Simulation summary

Ti₂FeRh₄AlB₂ (space group #127) was studied in r²SCAN (remark: the magnetic order is undecided), where its net magnetic moment equals 0.32 μB/formula unit.

Within r²SCAN, La₆CrO₁₂ (space group #148) is found to have a M_tot of 0.00 μB per formula unit.